Computed values

compound  space group  functional  remark  result
BeGaAsTe  P3m1  r²SCAN+rVV10  -  cell volume (Z = 3) 269.9 Å³
Ge2SnSiO8  P1  GGA-PBE  -  cell volume V 223.6 Å³; number of atoms in the cell 12
Ag3Cl2At  Imm2, #44  GGA-PBEsol  doubtful: it relaxed to a cell whose proportions differ from the given one's by over 8%  cell volume V (Z = 2) 344.2 Å³; volume per atom 28.68 Å³
Ta2Cr3CN4  Amm2, #38  PET-OMat-S (machine-learned potential)  -  unit-cell volume (20 atoms) 186.8 Å³
BaLaAgCl6  P3, #143  r²SCAN+rVV10  -  cell volume V (Z = 1) 228.9 Å³
Ba3LaBi3  R3c, #161  r²SCAN  -  cell volume V (hexagonal axes, 42 atoms) 1728 Å³; volume per atom 41.14 Å³
NaScS2  R-3m, #166  r²SCAN  -  conventional cell volume (hexagonal axes) 241.1 Å³; number of atoms in the cell 12; volume per atom 20.09 Å³
LiMgPtGe  F-43m, #216  r²SCAN  -  conventional cell volume 237.9 Å³; number of formula units Z 4
wurtzite InAs  P6_3mc, #186  MACE-MPA-0 (machine-learned potential)  -  unit cell volume 118.9 Å³; number of atoms in the cell 4
LuOF  P4/nmm  r²SCAN+rVV10  -  cell volume (6 atoms) 74.88 Å³
TlAlPo2  I4/mcm, #140  HSE  -  volume of the conventional unit cell 539.5 Å³; number of atoms in the cell 16
ZrCu2Ge  Fm-3m  HSE  -  unit cell volume (Z = 4) 241.0 Å³
BaNb2O6  Pmma  r²SCAN+rVV10  -  volume of the unit cell (Z = 2) 251.6 Å³; volume per atom 13.98 Å³
Y2Ir6B  Fm-3m, #225  r²SCAN+SOC  -  volume of the unit cell 552.0 Å³; number of atoms in the cell 36; volume per atom 15.33 Å³
Th2CBr3  C2/m  r²SCAN+rVV10  -  cell volume 682.6 Å³; number of formula units Z 4
PdNiF6  R-3, #148  WC  -  unit cell volume (hexagonal axes) 276.0 Å³; number of formula units Z 3; volume per atom 11.50 Å³
CsBiF4  C2, #5  GGA-PBEsol  -  volume of the unit cell (12 atoms) 242.1 Å³
Li4CaBi2  C2/m, #12  r²SCAN  -  conventional cell volume 323.1 Å³; number of atoms in the cell 14
Cd4ZnSe2Te3  Imm2, #44  MACE-MPA-0 (machine-learned potential)  -  volume of the unit cell 652.5 Å³; number of formula units Z 2; volume per atom 32.62 Å³
KLiScCl5  C2/c, #15  r²SCAN+rVV10  -  cell volume V 825.0 Å³; number of atoms in the cell 32
CsCl-type AlRu  -  optB88-vdW  -  unit cell volume 27.12 Å³; number of atoms in the cell 2
ordered Sc0.75Al0.25N  I4/mmm, #139  MACE-MPA-0 (machine-learned potential)  -  unit-cell volume 172.5 Å³; number of atoms in the cell 16
NbCuNi6  Cmmm, #65  PET-OMAD-S (machine-learned potential)  -  volume of the unit cell 180.3 Å³; number of atoms in the cell 16
W3CrB4  Imm2, #44  r²SCAN  -  cell volume V (16 atoms) 157.8 Å³